DFT results

B3 BeTe by r2SCAN meta-GGA -> effective mass of electrons 0.38 m₀
triclinic C30H32N2O8 in #2 by r2SCAN+rVV10 -> effective mass of electrons 44.00 m₀